Computed values

| Formula | Method | Valence band lineup (film measured from the substrate) [eV] | Conduction band lineup (film measured from the substrate) [eV] |
|---|---|---|---|
| cubic SiGe(110)/tetragonal SnO2(110) heterostructure | r2SCAN+rVV10 with HSE06 band edges | 3.18 | 1.33 |
| orthorhombic GaO2H(100)/tetragonal SnO2(110) heterostructure | r2SCAN+rVV10 with HSE06 band edges | 0.00 | 2.68 |